formula, space group, method, result
Ra2La4CuPtO10, Cmmm, r2SCAN+U, mean Bader effective charge QB of Ra 1.58 e; mean Bader effective charge QB of La 2.08 e; mean Bader effective charge QB of Cu 1.00 e; mean Bader effective charge QB of Pt 0.69 e; mean Bader effective charge QB of O -1.32 e
NaY2TaO6, R3, r²SCAN, mean Bader effective charge QB of Na 0.87 e; mean Bader effective charge QB of Y 2.25 e; mean Bader effective charge QB of Ta 2.97 e; mean Bader effective charge QB of O -1.39 e